PET-OMat-S (machine-learned potential) predicts that hexagonal Ni₃PdSi₂ (P-6m2) has a unit cell volume (6 atoms) of 71.79 Å³.
rVV10 gives LiOsCa2O6 (Fm-3m) a unit cell volume (Z = 4) of 457.1 Å³.
PET-OMat-S (machine-learned potential) gives cubic WZn₇ (Fm-3m) a cell volume V (Z = 4) of 478.0 Å³ and a volume per atom of 14.94 Å³.
SevenNet-0 (machine-learned potential) predicts that tetragonal HgLi₂SiTe₄ (I-42m) has a cell volume of 495.2 Å³ and a number of formula units Z of 2.
DFT (PBEsol) predicts that rhombohedral Al₃TiY₂ (R-3m) has a unit cell volume (hexagonal axes) of 367.4 Å³ and a number of atoms in the cell of 18.
r2SCAN+rVV10 gives Cs3Mg2ZnAs3 (C2/m) a volume of the conventional unit cell of 1052 Å³ and a number of formula units Z of 4.
r2SCAN+rVV10 gives trigonal Br₉Cs₃Na₂Pu (P-3m1) a unit-cell volume of 538.8 Å³ and a number of atoms in the cell of 15.
PET-OMAD-S (machine-learned potential) gives orthorhombic CSi₅ (Imm2) a conventional cell volume (Z = 2) of 194.0 Å³ and a volume per atom of 16.17 Å³.
DFT (PBEsol) gives orthorhombic CuIn₄LiP₂S₄ (Pmn2₁) a volume of the conventional unit cell (24 atoms) of 545.9 Å³.
PET-OMat-S (machine-learned potential) gives orthorhombic Al₄Pt (Ccce) a unit cell volume (20 atoms) of 356.9 Å³.
DFT (r2SCAN) predicts that Y3Te4 (Pbam) has a volume of the conventional unit cell (14 atoms) of 478.5 Å³.
DFT (PBEsol) predicts that orthorhombic Au₄InSbSn₂ (Pmm2) has a unit cell volume of 171.1 Å³ and a number of formula units Z of 1.
DFT (PBEsol) gives Na2MgSnSe4 (I-4) a conventional cell volume (Z = 2) of 458.6 Å³.
DFT (PBEsol) predicts that orthorhombic Ga₂GeRb₂Si (Amm2) has a conventional cell volume of 346.9 Å³, a number of atoms in the cell of 12 and a volume per atom of 28.91 Å³.
DFT (r2SCAN) predicts that Nb2Au (Fmmm) has a cell volume of 211.2 Å³, a number of atoms in the cell of 12 and a volume per atom of 17.60 Å³.
DFT (r2SCAN) gives orthorhombic Cr₅Ta₂TiV (Imm2) a cell volume V of 493.6 Å³ and a number of formula units Z of 4.